Calculations on Fr2GeS3 (C2/m) with r²SCAN+rVV10 shifted to the HSE06 gap yield a RI (long-wavelength limit) of 1.98, an ε∞ of 3.91, a n(589 nm) of 2.04, a double refraction at long wavelengths of 0.115, an optical anisotropy Δn (589 nm) of 0.137 and a reciprocal dispersive power of 21. With r²SCAN+U shifted to the HSE06 gap, we obtain for TaV2O6 (tantalum vanadium oxide) (Amm2) a RI (long-wavelength limit) of 2.70, an ε∞ of 7.31, a n(589 nm) of 2.45, a double refraction at long wavelengths of 0.237, an optical anisotropy Δn (589 nm) of 0.699 and a direct absorption onset at α = 1 μm⁻¹ of 1.58 eV. Calculations on K2CaCeTe4 (potassium calcium cerium telluride) (P2/m) with r²SCAN+rVV10 shifted to the HSE06 gap yield a RI (long-wavelength limit) of 2.52, an ε∞ of 6.36, a n(589 nm) of 3.41, a double refraction at long wavelengths of 0.282, an optical anisotropy Δn (589 nm) of 1.052 and a direct absorption onset at α = 1 μm⁻¹ of 1.69 eV. With r²SCAN+rVV10 shifted to the HSE06 gap, we obtain for Hg3ZrS2Cl6 (P21/c) a RI (long-wavelength limit) of 2.14, an ε∞ of 4.58, a n(589 nm) of 2.23, a double refraction at long wavelengths of 0.115, an optical anisotropy Δn (589 nm) of 0.132 and a reciprocal dispersive power of 18.